Computed values

Mn2(PO4)3 [No. 148] | r²SCAN+U | bulk modulus B0 73 GPa
L11 NiCu [No. 166] | r2SCAN meta-GGA | bulk modulus B0 194 GPa
Fe3Co4Ga [No. 229] | r2SCAN meta-GGA | bulk modulus B0 204 GPa
scandium dodecaboride [No. 225] | r2SCAN meta-GGA | bulk modulus B0 224 GPa
ordered Ba1.5Sr3.5In2 [No. 12] | r2SCAN meta-GGA | bulk modulus B0 16 GPa
MnIr8 [No. 139] | GGA-PBEsol | bulk modulus B0 356 GPa
Ho2Te5O13 [No. 2] | r²SCAN+rVV10 | bulk modulus B0 49 GPa
CaTi2O4-type iron(II,III) oxide | r²SCAN+U | bulk modulus B0 197 GPa; vs experiment: Fe3O4 (magnetite, Fd-3m): bulk modulus = 181 GPa (single crystal, isothermal, diamond anvil cell XRD)